Formula, Symmetry, Method, Result
orthorhombic AuLa₃Ge₃, "Imm2, No. 44", DFT (r2SCAN), ω_p 1.84 eV; RMS Fermi velocity 3.03 ×10⁵ m/s; resistivity–mean free path product (ρλ) 48.3 ×10⁻¹⁶ Ω m²; minimum plasma frequency 0.48 eV; maximum plasma energy ħω_p 2.80 eV; ρ_0λ along the best axis 22.6 ×10⁻¹⁶ Ω m²
monoclinic Cs₂TeSe₄, "C2/m, No. 12", r2SCAN+rVV10 shifted to the HSE06 gap, computed absorption onset relative to the band gap 0.24 eV; direct absorption edge (α = 10 μm⁻¹) 2.16 eV; direct contribution to the absorption coefficient at 589 nm 8.0 per μm; ideal solar cell efficiency for a 0.5 μm thick absorber with direct absorption only 21.1 %